DFT results

compound & space group & method & width of the hyperbolic region [eV] & average interband ε₂ between 800 and 2500 nm \\
\hline
orthorhombic Cu6ZnAl5 & Immm, no. 71 & r2SCAN & 0.00 & 33 \\
Ti8FeCu3 & P4/mmm & r2SCAN & 0.00 & 40 \\
tetragonal Sr2Ni3AgSb4 & P-4m2, no. 115 & r2SCAN & 0.00 & 29 \\
trigonal BaYPt2P2 & P-3m1, no. 164 & r2SCAN & 0.23 & 22 \\
Zr4AgIn & Cmmm & r2SCAN & 0.00 & 40 \\
PrRh2Ge2 & I4/mmm & r2SCAN & 0.00 & 29 \\
tetragonal Pt2NiSn & P4/mmm, no. 123 & r2SCAN & 0.00 & 37 \\
rhombohedral Zr2NiAl3 & R-3m, no. 166 & r2SCAN & 0.00 & 47 \\
SrMgAl4 & P6/mmm & r2SCAN & 0.00 & 19 \\
tetragonal ScHf2Pd3 & P4/mmm, no. 123 & r2SCAN & 0.00 & 23 \\
tetragonal ordered MgGa0.5Al4.5 & P4/mmm, no. 123 & r2SCAN & 0.00 & 76 \\
1T-TaS2 & - & r2SCAN+rVV10 & 0.39 & 5.1 \\